DFT results

We ran r2SCAN+rVV10 and r2SCAN on AgGaTeSe [Cc, no. 9] (remark: signs depend on the cell's orientation) and found that its piezoelectric charge coefficient d11 is -1.9 pC/N, its piezoelectric charge coefficient d12 is 1.4 pC/N, its piezoelectric charge coefficient d13 is 1.1 pC/N, its piezoelectric charge coefficient d15 is -8.9 pC/N, its piezoelectric charge coefficient d24 is 7.4 pC/N and its piezoelectric charge coefficient d26 is 3.7 pC/N.
When Ca3Fe2TiO8 [P21] is calculated with r2SCAN+U and HSE06 (remark: signs depend on the cell's orientation), the piezoelectric charge coefficient d14 is 0.1 pC/N, the piezoelectric charge coefficient d16 is -3.6 pC/N, the piezoelectric charge coefficient d21 is 2.8 pC/N, the piezoelectric charge coefficient d22 is -2.9 pC/N, the piezoelectric charge coefficient d23 is 0.9 pC/N and the piezoelectric charge coefficient d25 is -0.1 pC/N.
We ran r2SCAN+rVV10 and r2SCAN on silver scandium aluminum telluride (Ag$_2$ScAlTe$_4$) [I$\bar{4}$, no. 82] (remark: signs depend on the cell's orientation) and found that its piezoelectric charge coefficient d14 is 5.4 pC/N, its piezoelectric charge coefficient d15 is -3.6 pC/N, its piezoelectric charge coefficient d31 is -5.0 pC/N and its piezoelectric charge coefficient d36 is -1.9 pC/N.
We ran r2SCAN+rVV10 and r2SCAN on Cd2TeS [P3m1] (remark: signs depend on the cell's orientation) and found that its piezoelectric charge coefficient d15 is 12.9 pC/N, its piezoelectric charge coefficient d22 is -5.1 pC/N, its piezoelectric charge coefficient d31 is 3.3 pC/N and its piezoelectric charge coefficient d33 is -7.6 pC/N.
We ran r2SCAN+U and HSE06 on BiFe2InO6 [R3] (remark: signs depend on the cell's orientation) and found that its piezoelectric charge coefficient d11 is 0.3 pC/N, its piezoelectric charge coefficient d14 is 2.9 pC/N, its piezoelectric charge coefficient d15 is 10.3 pC/N, its piezoelectric charge coefficient d22 is 0.9 pC/N, its piezoelectric charge coefficient d31 is 0.5 pC/N and its piezoelectric charge coefficient d33 is 9.4 pC/N.